Computed values

According to r²SCAN+rVV10 with HSE06 band edges, InSe(0001) [P6₃/mmc] deposited on tetragonal Sr₂ZnN₂(110) has a valence band offset of InSe with respect to Sr₂ZnN₂ of -0.90 eV and a conduction band offset of InSe with respect to Sr₂ZnN₂ of -1.40 eV.

At the r²SCAN+rVV10 with HSE06 band edges level, orthorhombic Al₄CO₄(010) deposited on cubic CrN(100) shows a valence band offset of Al₄CO₄ with respect to CrN of -2.66 eV and a conduction band offset of Al₄CO₄ with respect to CrN of 0.93 eV.

At the r²SCAN+rVV10 with dielectric-dependent hybrid r²SCAN band edges level, chalcopyrite MgGeAs₂(001) deposited on cubic Ge(100), coincidence cell 3 (remark: this method missed its lab check) shows a valence band offset of MgGeAs₂ with respect to Ge of -0.59 eV and a conduction band offset of MgGeAs₂ with respect to Ge of 0.48 eV.

At the r²SCAN+rVV10 with HSE06 band edges level, cubic Na₂S(111) deposited on trigonal Ag₂BaS₂(0001) shows a valence band offset of Na₂S with respect to Ag₂BaS₂ of -0.84 eV and a conduction band offset of Na₂S with respect to Ag₂BaS₂ of 0.76 eV.

At the r²SCAN+rVV10 with HSE06 band edges level, P63/mmc BaNiO3(10-10) on P42/mnm TiO2(101) shows a valence band offset of BaNiO₃ with respect to TiO₂ of 0.10 eV and a conduction band offset of BaNiO₃ with respect to TiO₂ of -0.08 eV.

According to r²SCAN+rVV10 with HSE06 band edges, F-43m CdTe(110) on F-43m ZnSe(110) has a valence band offset of CdTe with respect to ZnSe of 0.489 eV and a conduction band offset of CdTe with respect to ZnSe of -0.561 eV. Experimentally, the interface of ZnSe with CdTe has a valence band offset of 0.2 eV (in size, (100) face, ZnSe on CdTe(100), photoemission) and a conduction band offset of 0.96 eV (in size, (100) face, ZnSe on CdTe(100), photoemission).

According to r²SCAN+rVV10 with HSE06 band edges, cubic KMnF₃(100) deposited on monoclinic Ga₂O₃(100) has a valence band offset of KMnF₃ with respect to Ga₂O₃ of 1.53 eV and a conduction band offset of KMnF₃ with respect to Ga₂O₃ of 2.43 eV.

According to r²SCAN+rVV10 with HSE06 band edges, F-43m GaP(110) on Ama2 Sr2GeSe4(100) has a valence band offset of GaP with respect to Sr₂GeSe₄ of 1.06 eV and a conduction band offset of GaP with respect to Sr₂GeSe₄ of 0.63 eV.

At the r²SCAN+rVV10 with HSE06 band edges level, Fm-3m SrCl2(111) on P63/mmc MoS2(0001) shows a valence band offset of SrCl₂ with respect to MoS₂ of -2.44 eV and a conduction band offset of SrCl₂ with respect to MoS₂ of 2.76 eV.

According to r²SCAN+rVV10 with HSE06 band edges, C2/m As2Te3(001) on Fm-3m MnSe(100) has a valence band offset of As₂Te₃ with respect to MnSe of -0.04 eV and a conduction band offset of As₂Te₃ with respect to MnSe of -1.57 eV.

According to r²SCAN+rVV10 with HSE06 band edges, monoclinic LaNbO₄(010) deposited on cubic C(111) has a valence band offset of LaNbO₄ with respect to C of -2.56 eV and a conduction band offset of LaNbO₄ with respect to C of -2.60 eV.

According to r²SCAN+rVV10 with HSE06 band edges, trigonal Ge₂Sb₂Te₅(0001) deposited on cubic PbSe(111) has a valence band offset of Ge₂Sb₂Te₅ with respect to PbSe of -0.377 eV.

According to r²SCAN+rVV10 with HSE06 band edges, orthorhombic Sr₃P₄(110) deposited on cubic GaAs(100) has a valence band offset of Sr₃P₄ with respect to GaAs of -0.308 eV and a conduction band offset of Sr₃P₄ with respect to GaAs of -0.113 eV.

According to r²SCAN+rVV10 with HSE06 band edges, tetragonal InGaP₂(112) [zincblende (110)] deposited on tetragonal InGaSb₂(100) [zincblende (110)] has a valence band offset of InGaP₂ with respect to InGaSb₂ of -0.666 eV and a conduction band offset of InGaP₂ with respect to InGaSb₂ of 1.00 eV.

At the r²SCAN+rVV10 with HSE06 band edges level, Fm-3m NaH(100) on Fm-3m Rb2Se(111) shows a valence band offset of NaH with respect to Rb₂Se of -0.84 eV and a conduction band offset of NaH with respect to Rb₂Se of 1.43 eV.

According to r²SCAN+rVV10 with HSE06 band edges, trigonal MgCl₂(0001) deposited on orthorhombic Ag₃PS₄(010) has a valence band offset of MgCl₂ with respect to Ag₃PS₄ of -2.95 eV and a conduction band offset of MgCl₂ with respect to Ag₃PS₄ of 1.75 eV.